DFT results

[LDA] Pb3SnO (Pm-3m), lattice fixed to that of Ca3SnO: lowest Γ-point phonon frequency excluding acoustic modes (imaginary reported as negative) = 47.30 1/cm
[EAM (force field)] Ti4Co7Ni (P2/m), pressure: 10 GPa: lowest Γ-point phonon frequency excluding acoustic modes (imaginary reported as negative) = 69.42 1/cm